DFT results

PBEsol, with HSE06's band energies run on zinc-blende BP [F-43m] finished: acoustic-phonon contribution to the hole resistivity, to the nearest 5% = 55 %, hole transport lifetime τtr = 270 fs, mobility of holes along the most favourable axis, computed using full matrix elements = 1100 cm² V⁻¹ s⁻¹, magnitude of the thermoelectric power α for hole doping of 10¹⁸ cm⁻³ within that model = 440 μV K⁻¹, hole DOS effective mass from the HSE06 band structure = 0.92 m_0, product of the hole mobility and the 3/2 power of the relative DOS effective mass = 940 cm² V⁻¹ s⁻¹
PBEsol, with HSE06's band energies run on zinc-blende MgSe [F-43m] finished: acoustic-phonon contribution to the hole resistivity, to the nearest 5% = 20 %, hole transport lifetime τtr = 13 fs, mobility of holes along the most favourable axis, computed using full matrix elements = 17 cm² V⁻¹ s⁻¹, magnitude of the thermoelectric power α for hole doping of 10¹⁸ cm⁻³ within that model = 540 μV K⁻¹, hole DOS effective mass from the HSE06 band structure = 2.15 m_0, product of the hole mobility and the 3/2 power of the relative DOS effective mass = 54 cm² V⁻¹ s⁻¹